[GGA-PBE] Cs4Th3O8 (space group R-3m): unit cell volume (hexagonal axes) = 1056 Å³, number of formula units Z = 3
[PET-OMAD-S (machine-learned potential)] Nb3W3Al2 (space group R32): unit cell volume (hexagonal axes) = 385.2 Å³, number of atoms in the cell = 24
[r2SCANh] Cs2GeIF5 (space group R32): volume of the conventional unit cell (hexagonal axes, Z = 3) = 743.0 Å³
[WC] YMnCuSb2 (space group I-4m2) (remark: not the ground state): volume of the unit cell = 207.1 Å³, number of formula units Z = 2, volume per atom = 20.71 Å³
[r²SCAN] CaLa2Sc (space group R-3m): unit-cell volume (hexagonal axes) = 423.0 Å³, number of atoms in the cell = 12
[r2SCAN+U+rVV10] Cs2LiCu2Br6 (space group C2/m): unit cell volume (22 atoms) = 659.1 Å³
[r²SCAN] SrHgPb (space group P63mc): cell volume V (Z = 2) = 182.8 Å³, volume per atom = 30.47 Å³
[r²SCAN] Lu2Hf2O7 pyrochlore: unit cell volume (88 atoms) = 1113 Å³
[rev-vdW-DF2] ordered PbTe0.5Se0.5 (space group P4/mmm): unit-cell volume = 128.4 Å³, number of atoms in the cell = 4
[r2SCAN+rVV10] rock-salt SnAs (space group Fm-3m): unit cell volume = 187.8 Å³, number of formula units Z = 4, volume per atom = 23.48 Å³
[MACE-MPA-0 (machine-learned potential)] Ni2Co3Ge (space group P-3m1): unit cell volume (6 atoms) = 67.81 Å³, volume per atom = 11.30 Å³
[r2SCAN+rVV10] Pd3PtIn2Te6 (space group P-3m1): unit-cell volume (12 atoms) = 296.8 Å³
[HSE06+D3] jeppeite (K2Ti6O13): unit-cell volume (Z = 2) = 516.2 Å³
[MACE-MPA-0 (machine-learned potential)] Mn2Mo2Cr3Ru (space group Pmmm): unit cell volume (8 atoms) = 107.6 Å³
[r2SCAN+D3(BJ)] SnBrI3 (space group P21): volume of the conventional unit cell (10 atoms) = 451.6 Å³, volume per atom = 45.16 Å³
[AM05] Zr4Ti2O3 (space group C2/m): volume of the conventional unit cell (18 atoms) = 261.5 Å³
[SevenNet-l3i5 (machine-learned potential)] Ti3Ir2CuGaAl2 (space group Amm2): volume of the conventional unit cell (18 atoms) = 268.2 Å³
[GGA-PBEsol] Na2SnH5F (space group I4mm): unit cell volume (18 atoms) = 220.8 Å³
[r²SCAN] B1 YSe: unit cell volume = 191.0 Å³, number of atoms in the cell = 8
[r²SCAN] AgSbS2 (space group R-3m): unit-cell volume (hexagonal axes) = 254.5 Å³, number of atoms in the cell = 12
[r²SCAN] ZrAgGa (space group P63/mmc): cell volume (Z = 2) = 109.8 Å³
[GGA-PBEsol] BaSr2RuSb2O6 (space group P3m1): unit cell volume = 186.7 Å³, number of atoms in the cell = 12
[PET-MAD-S 1.6 (machine-learned potential)] HfRh3B (space group Pm-3m): unit cell volume = 68.91 Å³, number of formula units Z = 1
[PET-OMAD-S (machine-learned potential)] Cd2Zn3S2Se3 (space group R3m): unit cell volume (hexagonal axes) = 698.1 Å³, number of formula units Z = 3
[r²SCAN] KYSeTe (space group R3m): volume of the conventional unit cell (hexagonal axes) = 387.1 Å³, number of atoms in the cell = 12
[r²SCAN] MoMn2B4 (space group Immm): unit cell volume (Z = 2) = 119.6 Å³, volume per atom = 8.540 Å³
[GGA-PBEsol] RbSeS2 (space group P1): cell volume V = 232.3 Å³, number of formula units Z = 2
[r2SCAN+rVV10] GaThN (space group Cmcm): volume of the conventional unit cell (12 atoms) = 246.8 Å³, volume per atom = 20.57 Å³
[PET-MAD-S 1.6 (machine-learned potential)] TaRhCu2 (space group I4/mmm): unit cell volume (8 atoms) = 109.0 Å³
[GGA-PBEsol] MoAlSb (space group I4mm): cell volume (6 atoms) = 101.0 Å³
[r²SCAN] BaSrMg2 (space group P4/mmm): volume of the conventional unit cell = 157.6 Å³, number of formula units Z = 1, volume per atom = 39.39 Å³
[GGA-PBEsol] MgHf2N (space group R3m): unit-cell volume (hexagonal axes) = 202.7 Å³, number of atoms in the cell = 12, volume per atom = 16.89 Å³